DFT results

crystal & space group & case & functional & remark & result \\
\hline
CaRhGa2 & Pnma & - & r2SCAN & - & formation energy -0.72 eV/atom \\
Sc6As2P3Te & C2/m & - & r2SCAN & - & interband ε2 (0.5 eV) 1.8; interband ε2 (0.75 eV) 2.0; interband ε2 (1 eV) 4.3; interband ε2 (1.25 eV) 8.8; interband ε2 (1.5 eV) 10; interband ε2 (2 eV) 12 \\
BeCdSi2P4 & I-4 & - & r2SCAN & - & lowest optical phonon at the zone centre (negative if imaginary) 108.6 cm⁻¹; mean lattice thermal conductivity at 300 K 20.09 W/(m K); lattice thermal conductivity across the c axis at 300 K 20.28 W/(m K); lattice thermal conductivity along the c axis at 300 K 19.70 W/(m K); mean lattice thermal conductivity at 300 K with a single isotope of each element 21.07 W/(m K) \\
IrPS & P213 & - & r2SCAN & - & largest Pockels coefficient 0.01 pm/V; largest n3r 0.65 pm/V; largest n3r over the permittivity along the field 0.04 pm/V; refractive index 3.608 \\
Ba2Zr7O16 & R-3 & - & r²SCAN with HSE06 band edges & - & p type limit above valence band 1.72 eV; n type limit below conduction band 0.50 eV \\
PbPuCl6 & R-3 & - & r²SCAN+rVV10 & - & energy above hull 39 meV/atom; cohesive energy 3.69 eV/atom; density 4.68 g/cm³; formation energy with spin-orbit coupling -1.833 eV/atom \\
Cr3FeAl4 & P4/mmm & - & PBEsol & not the ground state & volume 13.0 Å³/atom \\
Ba2CoSi2O7 & P-421m & (100) face, outermost layer O, subsurface Ba, from the bulk band edges & HSE06 & - & surface ionization energy 5.98 eV \\
Si2(CN2)N2 & Aea2 & Ta on C's site & HSE06 & - & emission width at 300 K (hole capture at charge 0) 1.01 eV \\
Tl3TmSc2Se6 & C2/m & - & r²SCAN+rVV10 & - & mean electron effective mass 1.10 m_e \\
BaGeB2Se6 & P1 & electrons & HSE06 + SOC & - & highest power factor over relaxation time (300 K) 17 ×10¹⁰ W/(m K² s); highest power factor over relaxation time (600 K) 25 ×10¹⁰ W/(m K² s); highest power factor over relaxation time (900 K) 25 ×10¹⁰ W/(m K² s) \\
TiCo5Ga2 & I4/mmm & - & r2SCAN & - & field gradient Vzz (Ti) 1.21 ×10²¹ V/m²; field gradient's asymmetry (Ti) 0.00; quadrupole coupling size (Ti) 7.25 MHz; highest NQR line (Ti) 1.55 MHz; field gradient Vzz (Ga) -3.58 ×10²¹ V/m²; field gradient's asymmetry (Ga) 0.00 \\
Fe3Te4 & I-42m & - & r2SCAN & - & volume 29.7 Å³/atom \\
CaAgMgSi2 & I-4m2 & - & HSE06 & - & lowest optical phonon at the zone centre (negative if imaginary) 114.8 cm⁻¹ \\
corundum-type In2O3 & R-3c & substitutional Au impurity at the In site, x_Au = 25% & r2SCAN & - & net spin moment of the cell 2 μB; largest spin moment on one atom 0.885 μB \\
YCoGa2 & Pnma & - & r2SCAN & - & formation energy -0.49 eV/atom \\
BiMg2CrO6 & Cmcm & - & r²SCAN+U & - & effective density of valence states at 300 K 8.8e+19 per cm³; distance to the next valence band of its spin 0.31 eV; distance to the valence top of the other spin 2.23 eV \\
Mn3Pd & Pmmn & (010) face & r2SCAN & - & work function 3.85 eV \\
La5Pt4Au & Immm & - & r2SCAN & - & unscreened plasma energy of free electrons 4.55 eV; least unscreened plasma energy over polarisations 4.34 eV; lowest plasmon 2.53 eV; width of clear window above plasmon 0.00 eV; plasmonic quality −ε1/ε2 at 633 nm 1.1; sunlight absorbed by an opaque piece 40 % \\
SrCu4Sn2 & I4/mcm & - & HSE12s & - & calculated band gap 0.00 eV \\
Sc4Ir2CuZn & R-3m & - & r2SCAN & - & calculated band gap with spin-orbit coupling 0.00 eV \\
AuGeAs & C2 & at 600 K & r2SCAN & - & frequency below which heat is carried in 100 nm grains (50%) 52 cm-1; frequency below which heat is carried in 100 nm grains (90%) 105 cm-1 \\
As2S7 & P-1 & - & rev-vdW-DF2 & - & formation energy -0.02 eV/atom \\
YZn3N3 & P63/mmc & Li on Zn's site, site 4f at 1/3 2/3 0.63, in equilibrium with the phases into which the crystal would decompose & r²SCAN with HSE06 band edges & - & formation energy with Fermi level at valence band top (charge 0) 1.21 eV; formation energy with Fermi level at valence band top (charge -1) 1.24 eV \\
Mg2Ni3Al & R-3m & - & r2SCAN & - & phonon energy below which half of the resistivity at 77 K lies 20 meV \\
LiMgVO4 & Cmcm & - & r2SCAN & - & electron mass (along a) 3.1 m_e; electron mass (along b) 6.8 m_e; electron mass (along c) 8.3 m_e \\
TiNb4 & I4/m & - & r2SCAN & - & volume 17.8 Å³/atom \\
Ca2In3Sn4 & C2/m & - & r2SCAN & - & mean Bader charge (Ca) 1.33 e; mean Bader charge (In) -0.14 e; mean Bader charge (Sn) -0.56 e \\
baddeleyite-type HfO2 & - & substitutional Nb impurity at the Hf site complexed with a substitutional F impurity at the O site & r2SCAN & - & lowest energy found relative to the nearest pair (charge +2, 3.57 Å apart) -0.17 eV; lowest energy found relative to the nearest pair (charge +2, 3.73 Å apart) -0.16 eV; lowest energy found relative to the nearest pair (charge +2, 3.92 Å apart) -0.12 eV; lowest energy found relative to the nearest pair (charge +2, 4.28 Å apart) -0.19 eV; lowest energy found relative to the nearest pair (charge +2, 4.52 Å apart) -0.16 eV; lowest energy found relative to the nearest pair (charge +2, 4.77 Å apart) -0.17 eV \\
ordered InP0.4As0.6 & R3m & - & PET-MAD-S 1.6 (machine-learned potential) & - & shear modulus (Hill average) 26.01 GPa; Young's modulus (Hill average) 68.08 GPa; elastic constant C11 100.1 GPa; elastic constant C12 41.74 GPa; elastic constant C13 35.52 GPa; elastic constant C33 108.0 GPa \\
CuCdAsO4 & Cmcm & - & r2SCAN & - & volume 12.5 Å³/atom \\
MoSeS & P-3m1 & vacancy on the S sublattice, growth conditions most conducive to defect formation & r²SCAN+rVV10 with HSE06 band edges & - & formation energy with Fermi level in mid gap 1.87 eV \\